{"compound": "NbIrSn", "space_group": "F-43m, cubic", "method": "MACE-MPA-0 (machine-learned potential)", "minimum optical phonon frequency ω_min at the Γ point (imaginary modes negative) [cm-1]": 149.9}
{"compound": "film of Tl3Sn on a-Al2O3", "method": "r2SCAN with HSE06 band edges", "remark": "a learned potential made the glass; doubtful", "Schottky barrier Φp [eV]": 4.45}
{"compound": "HfTiGe2Se8", "space_group": "I-4", "method": "WC", "density of states within about 0.4 eV of the Fermi energy [states/eV per atom]": 0.338}
{"compound": "amorphous TiO2–Bi2O3 (80.2 mol% TiO2, 19.8 mol% Bi2O3)", "method": "r2SCAN+rVV10", "remark": "a learned potential made the glass; this method failed its lab check; its conductivities tend to be low", "Allen–Feldman thermal conductivity κAF at T = 100 K [W/(m K)]": 0.388, "Allen–Feldman thermal conductivity κAF at T = 150 K [W/(m K)]": 0.569, "Allen–Feldman thermal conductivity κAF at T = 200 K [W/(m K)]": 0.703, "Allen–Feldman thermal conductivity κAF at T = 250 K [W/(m K)]": 0.798, "Allen–Feldman thermal conductivity κAF at T = 400 K [W/(m K)]": 0.953, "Allen–Feldman thermal conductivity κAF at T = 500 K [W/(m K)]": 1.00}
{"compound": "Y3CS2", "space_group": "Immm, orthorhombic", "method": "r²SCAN", "Drude plasma energy ħΩ_p [eV]": 4.16, "Fermi velocity vF (rms) [×10⁵ m/s]": 7.34, "ρλ [×10⁻¹⁶ Ω m²]": 21.3, "min. plasma freq. [eV]": 3.80, "ωp,max [eV]": 4.61, "ρ × λ (best axis) [×10⁻¹⁶ Ω m²]": 18.4}
{"compound": "KGaC2O6", "space_group": "R-3, rhombohedral", "method": "vdW-DF2", "minimum optical phonon frequency ω_min at the Γ point (imaginary modes negative) [cm-1]": 125.8}
{"compound": "HfZr2N3", "space_group": "P-3m1", "method": "r2SCAN+rVV10", "ΔEf [eV per atom]": -2.01}
{"compound": "Fm-3m ScB12(111) on I4/mcm V5Si3(101)", "method": "r2SCAN+rVV10", "ideal work of separation [J m-2]": 5.13, "shortest distance across the interface [angstrom]": 2.00, "Φ(ScB12) − Φ(V5Si3) [eV]": 1.55}
{"compound": "Rb3NpF6", "space_group": "P21/c, monoclinic", "method": "r2SCAN+U", "energy above the convex hull [meV per atom]": 49, "ρ [g/cc]": 4.56}
{"compound": "Ba3H5Cl", "space_group": "Cmcm, orthorhombic", "method": "r²SCAN", "Bader volume averaged over Ba sites [Å^3]": 27.9, "Bader volume averaged over H sites [Å^3]": 13.8, "Bader volume averaged over Cl sites [Å^3]": 36.4}
{"compound": "PuNTe", "space_group": "P4/nmm, tetragonal", "system": "(001) biaxial strain, ε = +3%", "method": "PBEsol+SOC", "magnetic moment per atom [μB per atom]": 1.03}
{"compound": "Ra2PCl", "space_group": "R-3m, rhombohedral", "method": "r2SCAN+rVV10", "in-plane (ab) electron effective mass [mₑ]": 0.50, "electron effective mass along [001] [mₑ]": 0.47}
{"compound": "Pb2AuI7", "space_group": "P-1, triclinic", "method": "r2SCAN+rVV10", "first-neighbor distance r(Au–I) [angstrom]": 2.66, "first-neighbor distance r(Pb–I) [angstrom]": 3.14}
{"compound": "CaLa12Ni6", "space_group": "Im-3", "method": "r²SCAN", "electric field gradient Vzz at Ca [×10²¹ V/m²]": 0.00, "electric field gradient Vzz at La [×10²¹ V/m²]": -7.73, "EFG asymmetry parameter η at the La site": 0.38, "abs(CQ) for La [MHz]": 38.5, "highest La NQR frequency [MHz]": 8.13, "electric field gradient Vzz at Ni [×10²¹ V/m²]": 6.76}
{"compound": "BaPt4P6", "space_group": "C2/c", "method": "r2SCAN shifted to the HSE06 gap", "principal index of refraction at λ = 589 nm with vibration direction 6° from c": 4.71, "b-axis refractive index at 589 nm": 4.80, "principal refractive index at 589 nm (axis close to the bc-plane normal)": 4.96}
{"compound": "K2SrP4O12", "space_group": "I-4, tetragonal", "system": "native potassium interstitial, in the growth environment that most promotes this defect", "method": "r2SCAN with HSE06 band edges", "remark": "further charges may be stable", "formation energy ΔEf with the Fermi level at the center of the bandgap [eV]": 0.05}
{"compound": "Zr6FeAl2H10", "space_group": "P-62c, hexagonal", "method": "r²SCAN", "incompressibility [GPa]": 128}
{"compound": "Ag3Bi3TiS8", "space_group": "R-3m, rhombohedral", "method": "r²SCAN", "energy above the convex hull [meV per atom]": 30, "crystal binding energy relative to isolated atoms [eV per atom]": 3.44, "ρ [g/cc]": 6.09, "formation energy with SOC [eV per atom]": -0.463}
{"compound": "Be4CdSnS6", "space_group": "P2/m, monoclinic", "method": "PBEsol", "ρ [g/cc]": 4.249, "average nearest-neighbor distance ⟨dNN⟩ [angstrom]": 2.361, "lattice parameter a [angstrom]": 5.950, "lattice parameter b [angstrom]": 3.406, "unit cell dimension c [angstrom]": 8.862, "conventional unit-cell parameter β [°]": 90.84}
{"compound": "Bi2O2(C4O4)", "space_group": "C2/m, monoclinic", "method": "GW (G0W0 from r2SCAN)", "calculated smallest direct band-gap energy Eg,dir [eV]": 4.58, "Z factor at the valence band edge": 0.78, "quasiparticle renormalization factor Z at the CBM": 0.79, "calculated Eg^SOC [eV]": 4.25, "calculated smallest direct gap including spin–orbit coupling (SOC) [eV]": 4.53}
{"compound": "Na2S2O6·2H2O", "space_group": "Pnma, orthorhombic", "method": "r²SCAN", "ω_max [cm-1]": 3708, "frequency of the highest longitudinal optical (LO) mode at the Γ point [cm-1]": 3708, "phonon band center [cm-1]": 754, "θD (from mean phonon frequency) [K]": 1446, "widest phononic band gap [cm-1]": 1876, "zero-point energy correction [meV per atom]": 140.2}
{"compound": "RbLiScF5", "space_group": "C2/c, monoclinic", "method": "r²SCAN", "occupation n_4p per Rb atom": 6.0, "VBM-referenced center of mass of the occupied Rb 4p partial DOS [eV]": -6.25, "occupation n_3d per Sc atom": 1.0, "VBM-referenced center of mass of the occupied Sc 3d partial DOS [eV]": -1.82, "occupation n_2p per F atom": 5.7, "VBM-referenced center of mass of the occupied F 2p partial DOS [eV]": -1.03}
{"compound": "Y5AgTe4 (101) surface", "space_group": "I4/m, tetragonal", "system": "top layer Te, then Y", "method": "r2SCAN+rVV10", "work function Φ [eV]": 3.69}
{"compound": "vanadium(IV) telluride", "space_group": "P-6m2, hexagonal", "system": "(0001) biaxial strain, ε = -1%", "method": "r2SCAN+rVV10", "lattice parameter a [angstrom]": 3.568, "unit cell dimension c [angstrom]": 21.73, "ρ [g/cc]": 6.363, "average nearest-neighbor distance ⟨dNN⟩ [angstrom]": 2.699, "minimum first-shell coordination distance d_min of V [angstrom]": 2.699, "maximum distance from V to its first-shell neighbors [angstrom]": 2.699}